DFT results

Formula & Symmetry & Theory & Energy separation ΔE to the next valence band [eV] \\
\hline
K3NbS2Te2 & Fmm2 & r2SCAN+rVV10 & 0.33 \\
Bi2GeS4 & R-3m & r2SCAN+rVV10 & 0.60 \\
Cs3GaGe2O7 & C2/c & r2SCAN & 0.00 \\
K3NaMgCl6 & R-3c & r2SCAN+rVV10 & 0.00 \\
Ta2Mo2O11 & R-3m & r2SCAN+rVV10 & 0.01 \\
Ba3GeS5 & I4/mcm & r2SCAN+rVV10 & 0.18 \\
Al2CoLa3O9 & P-3m1 & r2SCAN+U & 0.00 \\
Br6LiPa & C2 & r2SCAN+rVV10 & 0.14 \\
C6H4ClCu2N5 & Cc & r2SCAN+rVV10 & 0.00 \\
BiBr6Li2Tl & R-3 & r2SCAN+rVV10 & 0.86 \\
CaCd2O4Zn & P2/m & r2SCAN & 0.07 \\
H6I2MgN2 & C2/m & r2SCAN+rVV10 & 0.14 \\
O9RbS2V & P212121 & r2SCAN & 0.00 \\
CaO4W & Cmc21 & r2SCAN & 0.00 \\
matlockite-type FISr & - & r2SCAN+rVV10 & 0.00 \\
B4La5N9 & Pbcm & r2SCAN & 0.00 \\
C10H10BiN11 & Cmc21 & r2SCAN+rVV10 & 0.00 \\
Br6Cs2InTl & Fm-3m & r2SCAN+rVV10 & 0.92 \\
LaO4RbTi & P4/nmm & r2SCAN & 0.11 \\
C14H13N3OS & P-1 & r2SCAN+rVV10 & 0.17 \\
FGe4Na5O16Pr4 & I-4 & r2SCAN & 0.00 \\
K4Zn2SnGe & Amm2 & r2SCAN & 0.65 \\
C13H19NO & Cc & r2SCAN+rVV10 & 0.00 \\
Br8In2KLi & I-4m2 & r2SCAN+rVV10 & 0.00 \\
C3H3F3LiNO3S & P21/c & r2SCAN+rVV10 & 0.00 \\
ordered Na0.8Li0.2Br & C2/m & r2SCAN+rVV10 & 0.00 \\
CaHgO2 & R-3m & r2SCAN & 0.00 \\
H2ILa2P & P-3m1 & r2SCAN & 0.61 \\
Cd3Cl8Cs2 & C2/m & r2SCAN+rVV10 & 0.09 \\
H12K2N6Zr & R-3c & r2SCAN & 0.13 \\
BaNa2Rb2Sb2 & R-3m & r2SCAN+rVV10 & 0.00 \\
AsK2Na & P63/mmc & r2SCAN+rVV10 & 0.00 \\